DFT results

crystal & space group & functional & result \\
\hline
Ca₂Ag(PO₄)₂ & P1̄, No. 2 & r²SCAN & cell volume V 174.2 Å³; number of formula units Z 1 \\
La₂Ni₂Zn & Immm, No. 71 & r²SCAN & cell volume V 203.4 Å³; number of atoms in the cell 10 \\
NbMoCSi & Pmm2, No. 25 & GGA-PBE & cell volume V (4 atoms) 55.10 Å³ \\
Ag2GeTe3 & Cm & r2SCAN+rVV10 & cell volume V 369.4 Å³; number of atoms in the cell 12 \\